First-principles data

ThSi (space group Pnma) by r²SCAN => cell volume (Z = 4) 195.1 Å³
Sc2S3 (space group P-3m1) by r2SCAN+rVV10 => cell volume (Z = 1) 107.8 Å³
lithium cadmium phosphide (Li$_{4}$CdP$_{2}$) (space group Pmm2, orthorhombic) by r2SCAN+rVV10 => cell volume V 109.3 Å³, number of formula units Z 1, volume per atom 15.62 Å³
OsBe$_{2}$ intermetallic (space group P-62m, hexagonal) by r²SCAN => unit cell volume (9 atoms) 97.56 Å³